Simulation summary

Q: What does HSE06 give for Au2Cu4MgZn (C222)?
A: The unit cell volume is 229.7 Å³ and the number of formula units Z is 2.

Q: What does HISS give for orthorhombic zirconium tantalum carbide (ZrTa$_{2}$C$_{2}$) (Immm, #71)?
A: The unit cell volume (Z = 2) is 137.4 Å³.

Q: What does r²SCAN give for orthorhombic Ti$_{4}$PtZn$_{3}$ intermetallic (Pmma, #51)?
A: The unit cell volume (16 atoms) is 246.1 Å³.

Task: estimate the PET-OMAD-S (machine-learned potential) result for rhombohedral Al$_{5}$NAs$_{4}$ (R3m, #160).
Answer: unit cell volume (hexagonal axes, 30 atoms) 605.1 Å³

Q: What does r²SCAN+rVV10 give for BeAl2Ge2As4 (C2)?
A: The unit cell volume (Z = 16) is 3076 Å³.

Q: What does HSE06 give for SrCaPb2O6 (Pmc21)?
A: The unit cell volume is 281.2 Å³ and the number of formula units Z is 2.

Q: What does r²SCAN give for orthorhombic SnLi$_{6}$Si$_{2}$O$_{9}$ (Cmc2$_{1}$, #36)?
A: The unit cell volume (72 atoms) is 750.2 Å³ and the volume per atom is 10.42 Å³.

Q: What does PET-OMAD-S (machine-learned potential) give for orthorhombic BaMg$_{6}$Ag$_{2}$Au$_{2}$ intermetallic (Amm2, #38)?
A: The unit cell volume is 478.2 Å³, the number of formula units Z is 2 and the volume per atom is 21.74 Å³.

Task: estimate the LDA result for tetragonal TaW$_{2}$ intermetallic (I4/mmm, #139).
Answer: unit cell volume (6 atoms) 95.18 Å³ and volume per atom 15.86 Å³

Q: What does PBE give for hexagonal CsPtTl intermetallic (P6$_{3}$/mmc, #194)?
A: The unit cell volume is 222.7 Å³, the number of formula units Z is 2 and the volume per atom is 37.11 Å³.

Task: estimate the PBE result for Cd5S2SeTe2 (I-4m2).
Answer: unit cell volume (20 atoms) 614.5 Å³ and volume per atom 30.72 Å³

Task: estimate the LDA result for cubic nickel (Fm$\bar{3}$m, #225).
Answer: unit cell volume 40.20 Å³ and number of atoms in the cell 4

Task: estimate the PET-OMAD-S (machine-learned potential) result for Zn2PN3 (Cmc21).
Answer: unit cell volume (24 atoms) 249.9 Å³

Q: What does r²SCAN give for tetragonal La$_{3}$B$_{15}$H$_{2}$ (I4/mmm, #139)?
A: The unit cell volume is 818.4 Å³, the number of atoms in the cell is 80 and the volume per atom is 10.23 Å³.

Q: What does PET-MAD-S 1.6+D3(BJ) (machine-learned potential) give for Sn4Se5S3 (Pm)?
A: The unit cell volume is 299.7 Å³, the number of formula units Z is 1 and the volume per atom is 24.98 Å³.

Q: What does HSEsol give for tetragonal yttrium titanium niobium germanide (YTiNb$_{2}$Ge$_{2}$) (P4mm, #99)?
A: The unit cell volume is 111.5 Å³ and the number of atoms in the cell is 6.

Q: What does SCAN give for cubic potassium rubidium mercury telluride (KRbHgTe) (F$\bar{4}$3m, #216)?
A: The unit cell volume (16 atoms) is 598.4 Å³ and the volume per atom is 37.40 Å³.

Q: What does LDA give for rhombohedral LaAsI$_{6}$ (R3, #146)?
A: The unit cell volume (hexagonal axes, Z = 3) is 950.9 Å³ and the volume per atom is 39.62 Å³.

Q: What does PBEsol give for monoclinic silicon dioxide (C2, #5)?
A: The unit cell volume (24 atoms) is 414.2 Å³.

Q: What does r²SCAN+D3 give for CaZnOS (P63mc)?
A: The unit cell volume is 135.8 Å³ and the number of atoms in the cell is 8.

Q: What does r²SCAN give for Tl-2212 (Tl2212)?
A: The unit cell volume is 444.0 Å³ and the number of formula units Z is 2.

Task: estimate the r²SCAN result for cubic zinc silicide (Zn$_{2}$Si) (Fm$\bar{3}$m, #225).
Answer: unit cell volume 199.1 Å³, number of formula units Z 4 and volume per atom 16.59 Å³

Task: estimate the r²SCAN result for trigonal AlBaAs$_{2}$O$_{8}$ (P$\bar{3}$m1, #164).
Answer: unit cell volume 177.5 Å³, number of atoms in the cell 12 and volume per atom 14.79 Å³

Q: What does PBEsol give for SrMgTe2 (R-3m)?
A: The unit cell volume (hexagonal axes) is 367.6 Å³, the number of formula units Z is 3 and the volume per atom is 30.64 Å³.